- YNi2Si (space group Pnma), neutral Y vacancy, Y-rich: DFT-r2SCAN unrelaxed formation energy 3.81 eV, change of net moment 0.0 μB
- Sc7BCl12 (space group R3, no. 146), neutral chlorine monovacancy, Cl-rich growth, Wyckoff site 9b at x = 0.05, y = 0.18, z = 0.85: DFT-r2SCAN unrelaxed formation energy 4.42 eV, change of net moment 1 μB